## Al5W [R-3c]
DFT (LDA) results
unit cell volume (hexagonal axes, Z = 6): 534.6 Å³

## AsGaIn2P2 [P3m1]
GFN1-xTB (tight binding) results
unit cell volume (6 atoms): 151.4 Å³

## TiTa5 [P2/m]
DFT-HSE06 results
unit cell volume (6 atoms): 107.6 Å³

## AuMgP [P6_3/mmc]
DFT (LDA) results
unit cell volume: 106.1 Å³
number of atoms in the cell: 6

## Hg3SSeTe [P3m1]
revPBE+D3 results
unit cell volume (Z = 1): 172.9 Å³
volume per atom: 28.81 Å³

## Li2WN2 [P63/mmc]
DFT-r2SCAN results
unit cell volume: 87.00 Å³
number of atoms in the cell: 10

## GeNiPdSi [Pm]
DFT-PBEsol results
unit cell volume (Z = 2): 110.8 Å³

## PtTa [Pmma]
DFT (LDA) results
unit cell volume: 62.42 Å³
number of atoms in the cell: 4

## Mg4PdPt [I4/mcm]
DFT-PBE results
unit cell volume (Z = 4): 471.6 Å³

## BiCuS2 [R-3m]
DFT-r2SCAN results
unit cell volume (hexagonal axes, 12 atoms): 238.0 Å³

## Cu4NaS4 [P-3m1]
DFT-r2SCAN results
unit cell volume: 150.3 Å³
number of formula units Z: 1
volume per atom: 16.70 Å³

## AlAuTi [F-43m]
OFR2 results
unit cell volume: 220.1 Å³
number of formula units Z: 4

## Na2Rh [Fm-3m]
optB88-vdW results
unit cell volume (Z = 4): 301.6 Å³
volume per atom: 25.13 Å³

## GaInO3 II
DFT-r2SCAN results
unit cell volume: 115.0 Å³
number of atoms in the cell: 10

## BPt2 [P4/mmm]
DFT-HSE06 results
unit cell volume: 38.44 Å³
number of atoms in the cell: 3
volume per atom: 12.81 Å³

## Rh5Sn [Cmmm]
HSE12 results
unit cell volume: 172.0 Å³
number of atoms in the cell: 12

## AlGa3Ir2Zr2 [Cm]
SevenNet-l3i5 (machine-learned potential) results
unit cell volume: 272.8 Å³
number of formula units Z: 2

## Ge2Si5H2 [Aem2]
r²SCAN+D4 results
unit cell volume (Z = 12): 2224 Å³

## C3H6S [P21/c]
rVV10 results
remark: doubtful
unit cell volume (Z = 4): 393.9 Å³

## BrClNb [P3m1]
rVV10 results
remark: doubtful: the cells may be in different spin or electronic states, so their differences needn't come from the stated change
unit cell volume: 65.19 Å³
number of atoms in the cell: 3
volume per atom: 21.73 Å³

## Cd4HgS6Zn [Cm]
SevenNet-0 (machine-learned potential) results
unit cell volume: 607.7 Å³
number of formula units Z: 2
volume per atom: 25.32 Å³

## Mo3O12W [Cm]
PET-MAD-S 1.6 (machine-learned potential) results
unit cell volume: 451.7 Å³
number of atoms in the cell: 32
volume per atom: 14.12 Å³

## CdHg3Se2Te2 [Cmm2]
DFT-PBEsol results
unit cell volume: 503.5 Å³
number of formula units Z: 2

## La4Th [I4/mmm]
DFT-r2SCAN results
unit cell volume: 359.6 Å³
number of atoms in the cell: 10

## HfN4Nb2W [Pmm2]
SevenNet-0 (machine-learned potential) results
unit cell volume (8 atoms): 87.36 Å³
volume per atom: 10.92 Å³

## ilmenite-type AsLiO3
SCAN results
unit cell volume (hexagonal axes): 282.7 Å³
number of formula units Z: 6

## AlAsGa2Sb2 [I-4m2]
DFT (LDA) results
unit cell volume (12 atoms): 251.4 Å³

## B1 CHf
DFT-r2SCAN results
unit cell volume (8 atoms): 100.4 Å³
volume per atom: 12.55 Å³

## NaNO3 [C2/c]
DFT-r2SCAN results
unit cell volume (20 atoms): 254.8 Å³

## In2Te5 [C2/m]
rVV10 results
unit cell volume (Z = 2): 498.1 Å³

## AuCu3Pd2 [P4/mmm]
BEEF-vdW results
unit cell volume: 87.07 Å³
number of atoms in the cell: 6

## Al2GaP3 [P3m1]
MACE-MPA-0 (machine-learned potential) results
unit cell volume (6 atoms): 124.7 Å³